According to HSEsol, MnRuZn$_{4}$ (space group P4/mmm) (remark: doubtful: it relaxed to a cell whose proportions differ from the given one's by over 8%) has a unit-cell volume of 85.17 Å³ and a number of formula units Z of 1. According to MACE-MPA-0 (machine-learned potential), Zr2SiN4 (space group Fd-3m) has a volume of the unit cell (Z = 8) of 665.9 Å³ and a volume per atom of 11.89 Å³. At the rev-vdW-DF2 level, NbMoSe$_{3}$Te (space group P3m1) shows a unit-cell volume of 133.7 Å³ and a number of formula units Z of 1. At the SevenNet-0 (machine-learned potential) level, Ga$_{2}$Al$_{3}$As$_{4}$P (space group R3m) shows a volume of the unit cell (hexagonal axes, 30 atoms) of 691.4 Å³ and a volume per atom of 23.05 Å³. At the r²SCAN level, CrPd$_{2}$ (space group Pnma) shows a unit cell volume (Z = 4) of 177.1 Å³. According to SevenNet-l3i5 (machine-learned potential), Fe2RuCd3 (space group P4/mmm) (remark: doubtful: it relaxed to a cell whose proportions differ from the given one's by over 8%) has a volume of the unit cell of 98.21 Å³ and a number of atoms in the cell of 6. According to GGA-PBEsol, tetragonal Sr2FeMoO6 (space group I4/m) has a volume of the conventional unit cell (20 atoms) of 241.4 Å³. According to MACE-MPA-0 (machine-learned potential), Zn$_{7}$InN$_{2}$ (space group P4/mmm) has a unit-cell volume (10 atoms) of 147.9 Å³. According to SG4, Zr2ZnAgIn2 (space group P-6m2) has a volume of the conventional unit cell of 117.2 Å³ and a number of atoms in the cell of 6. At the r²SCAN level, Rb$_{4}$Fe$_{10}$O$_{17}$ (space group P-1) shows a cell volume of 868.0 Å³ and a number of atoms in the cell of 62. According to r²SCAN+rVV10, CsPaSe$_{3}$ (space group Cmcm) has a volume of the conventional unit cell of 667.0 Å³, a number of atoms in the cell of 20 and a volume per atom of 33.35 Å³. At the PET-OMAD-S (machine-learned potential) level, ScInGaAlO6 (space group R3) shows a unit cell volume (hexagonal axes) of 312.2 Å³ and a number of atoms in the cell of 30. According to SevenNet-l3i5 (machine-learned potential), Hf$_{2}$Ta$_{3}$NbN$_{6}$ (space group P-6m2) has a unit cell volume of 133.4 Å³ and a number of formula units Z of 1. According to MACE-MPA-0 (machine-learned potential), Nb$_{7}$MoN$_{8}$ (space group Pmm2) has a cell volume V of 174.2 Å³ and a number of formula units Z of 1. According to PET-OMAD-S (machine-learned potential), Ca$_{3}$RhCu (space group P2$_{1}$/m) has a unit cell volume of 237.7 Å³ and a number of atoms in the cell of 10. At the r²SCAN level, MnP-type PdSi (space group Pnma) shows a volume of the conventional unit cell of 118.1 Å³ and a number of atoms in the cell of 8. At the PET-OMAD-S (machine-learned potential) level, ZnGeO$_{3}$ (space group Amm2) shows a volume of the unit cell of 142.5 Å³, a number of atoms in the cell of 10 and a volume per atom of 14.25 Å³. At the rev-vdW-DF2 level, CaPd2As4 (space group I4/mmm) shows a unit cell volume (Z = 2) of 328.7 Å³. At the PET-OMat-S (machine-learned potential) level, In$_{2}$Ga$_{3}$As$_{3}$Sb$_{2}$ (space group R3m) shows a volume of the conventional unit cell (hexagonal axes) of 862.4 Å³ and a number of atoms in the cell of 30. At the HSE06 level, Ba2Zr2AsP (space group Imma) shows a conventional cell volume of 781.2 Å³ and a number of formula units Z of 4. At the r²SCAN level, Cs$_{6}$AgAuSe$_{2}$ (space group P-6m2) shows a unit-cell volume of 569.6 Å³ and a number of atoms in the cell of 10. At the GGA-PBEsol level, Cd$_{3}$PtGa$_{3}$Ge$_{2}$ (space group P-62m) shows a unit cell volume (9 atoms) of 169.0 Å³ and a volume per atom of 18.78 Å³. According to GGA-PBEsol, La2Si2O7 (space group Fd-3m) has a unit cell volume (88 atoms) of 991.0 Å³. At the r²SCAN+rVV10 level, HgZn$_{11}$Ga$_{4}$S$_{16}$Cl$_{4}$ (space group P-4) shows a unit cell volume of 757.8 Å³ and a number of atoms in the cell of 36.